Sn3F8 (space group P21/c) by DFT (LDA) => cell volume 308.8 Å³, number of formula units Z 2, volume per atom 14.04 Å³